Calculated properties

r2SCAN run on Pb₂HgZnSe₄ (space group Pmmm) finished: unit cell volume = 205.1 Å³, number of formula units Z = 1
PBE0 run on RbSiF5 (space group Pna21) finished: volume of the unit cell = 427.6 Å³, number of atoms in the cell = 28, volume per atom = 15.27 Å³
HISS run on Sr₂PdPtSn₆ (space group Amm2) finished: volume of the conventional unit cell = 518.4 Å³, number of formula units Z = 2
r2SCAN run on Heusler Co₂MnGa (space group Fm-3m) finished: unit cell volume (Z = 4) = 183.0 Å³
PBEsol+D3 run on Mg₂HgTe₃ (space group Cc) finished: cell volume V (24 atoms) = 782.1 Å³
r2SCAN run on TiNiGa (space group P-62m) finished: cell volume = 122.6 Å³, number of atoms in the cell = 9
r2SCAN run on Mg₂MnAl₃S₈ (space group R-3m) finished: conventional cell volume (hexagonal axes) = 797.2 Å³, number of formula units Z = 3
r2SCAN+U run on YCr(BO₃)₂ (space group R-3) finished: unit cell volume (hexagonal axes, Z = 3) = 305.7 Å³
BEEF-vdW run on Ti₄Mo₄C₃N (space group I4mm) finished: unit cell volume = 298.3 Å³, number of atoms in the cell = 24, volume per atom = 12.43 Å³
r2SCAN run on cubic perovskite strontium ferrate(IV) (space group Pm-3m) finished: cell volume = 56.36 Å³, number of atoms in the cell = 5
SevenNet-0 (machine-learned potential) run on Mn₄GaAlC₂ (space group P-6m2) finished: conventional cell volume = 89.21 Å³, number of formula units Z = 1
r2SCAN run on Ta₅Mo₄Pd (space group P4/mmm) finished: cell volume = 166.7 Å³, number of atoms in the cell = 10
r2SCAN run on HgZnTe₂ (space group P-4m2) finished: unit cell volume = 127.3 Å³, number of formula units Z = 1
Stillinger-Weber (force field) run on ordered HgSe₀.₅S₀.₅ (space group P-4m2) finished: cell volume V (4 atoms) = 106.3 Å³
SevenNet-l3i5 (machine-learned potential) run on aluminum niobate (space group I-4m2) finished: cell volume = 142.9 Å³, number of atoms in the cell = 12, volume per atom = 11.91 Å³
HSE06 run on TaFe4Pd (space group F-43m) finished: volume of the unit cell = 327.8 Å³, number of atoms in the cell = 24, volume per atom = 13.66 Å³
r2SCAN run on PaTaO₅ (space group C2/c) finished: unit-cell volume (Z = 4) = 397.0 Å³
PET-OMat-S (machine-learned potential) run on HfAl₂C₂ (space group P3m1) finished: conventional cell volume (Z = 2) = 132.3 Å³, volume per atom = 13.23 Å³
PBE+D3 run on rhombohedral Sb2Se3 (space group R-3m) finished: unit cell volume (hexagonal axes, 15 atoms) = 409.6 Å³
MACE-MPA-0 (machine-learned potential) run on NaYZr₂O₆ (space group Amm2) finished: cell volume (Z = 2) = 291.2 Å³
optPBE-vdW run on Sc₄FeCo (space group P4/mmm) finished: cell volume = 113.0 Å³, number of atoms in the cell = 6
vdW-DF-cx run on RhZn₆ (space group C2/c) finished: unit-cell volume = 383.0 Å³, number of atoms in the cell = 28
PET-OMat-S (machine-learned potential) run on Mg₃Co₂Cu (space group Cmmm) finished: unit cell volume = 171.9 Å³, number of atoms in the cell = 12
r2SCAN run on NiVO₄ (space group C2/m) (remark: doubtful) finished: unit cell volume (24 atoms) = 262.2 Å³
r2SCAN run on Lu₇Zr₈N₁₆ (space group Cmcm) finished: volume of the unit cell (Z = 4) = 1570 Å³
PET-OMat-S (machine-learned potential) run on BaScZn₄ (space group Pmmm) finished: unit-cell volume (Z = 1) = 134.0 Å³
r2SCAN run on CoCu₃ (space group R-3m) finished: unit cell volume (hexagonal axes) = 136.0 Å³, number of atoms in the cell = 12
r2SCAN+D3(BJ) run on PdNb₂S₄Se₂ (space group C2/m) finished: cell volume (18 atoms) = 362.2 Å³
PBEsol run on Ca₂Mg₂SiGe (space group Pmc2₁) finished: cell volume = 270.2 Å³, number of formula units Z = 2
r2SCAN run on Ti₂Pd₂Cu (space group Cmcm) finished: volume of the unit cell (20 atoms) = 298.8 Å³, volume per atom = 14.94 Å³
PBEsol run on Ni2PSb2Cl (space group P21) finished: unit-cell volume (Z = 2) = 209.3 Å³, volume per atom = 17.44 Å³
r2SCAN+rVV10 run on Y5SnBi4 (space group I4/m) finished: conventional cell volume (Z = 2) = 617.4 Å³